At the r2SCAN level, stannite Cu2ZnSiS4 in No. 121 (at 300 K) shows a phonon frequency below which 50% of the heat is carried for a grain size of 100 nm of 54 1/cm and a phonon frequency below which 90% of the heat is carried for a grain size of 100 nm of 98 1/cm. At the r2SCAN+rVV10 level, Bi2TeSe2 in No. 160 (at 300 K) shows a phonon frequency below which 50% of the heat is carried for a grain size of 100 nm of 32 1/cm and a phonon frequency below which 90% of the heat is carried for a grain size of 100 nm of 105 1/cm. At the r2SCAN level, NaY(PO4)F in C2/m (at 300 K) shows a phonon frequency below which 50% of the heat is carried for a grain size of 100 nm of 87 1/cm and a phonon frequency below which 90% of the heat is carried for a grain size of 100 nm of 323 1/cm. At the r2SCAN level, SrZn2O3 in Immm (at 300 K) shows a phonon frequency below which 50% of the heat is carried for a grain size of 100 nm of 94 1/cm and a phonon frequency below which 90% of the heat is carried for a grain size of 100 nm of 296 1/cm. At the r2SCAN level, CuV3O8 in No. 2 (at 600 K) shows a phonon frequency below which 50% of the heat is carried for a grain size of 100 nm of 80 1/cm and a phonon frequency below which 90% of the heat is carried for a grain size of 100 nm of 311 1/cm. At the r2SCAN level, KAl(CO3)2 in R-3 (at 600 K) shows a phonon frequency below which 50% of the heat is carried for a grain size of 100 nm of 99 1/cm and a phonon frequency below which 90% of the heat is carried for a grain size of 100 nm of 345 1/cm. According to r2SCAN, C-type Ho2O3 (at 600 K) has a phonon frequency below which 50% of the heat is carried for a grain size of 100 nm of 59 1/cm and a phonon frequency below which 90% of the heat is carried for a grain size of 100 nm of 139 1/cm. At the r2SCAN+U+rVV10 level, CsMn4Cl9 in No. 88 (at 300 K) shows a phonon frequency below which 50% of the heat is carried for a grain size of 100 nm of 29 1/cm and a phonon frequency below which 90% of the heat is carried for a grain size of 100 nm of 95 1/cm. At the r2SCAN level, Li2Si2O5 in No. 60 (at 300 K) shows a phonon frequency below which 50% of the heat is carried for a grain size of 100 nm of 108 1/cm and a phonon frequency below which 90% of the heat is carried for a grain size of 100 nm of 306 1/cm. According to r2SCAN, La2SiO4Se in No. 57 (at 300 K) has a phonon frequency below which 50% of the heat is carried for a grain size of 100 nm of 76 1/cm and a phonon frequency below which 90% of the heat is carried for a grain size of 100 nm of 344 1/cm. According to r2SCAN+U, ZnMo2O4 in No. 227 (at 600 K) has a phonon frequency below which 50% of the heat is carried for a grain size of 100 nm of 89 1/cm and a phonon frequency below which 90% of the heat is carried for a grain size of 100 nm of 186 1/cm.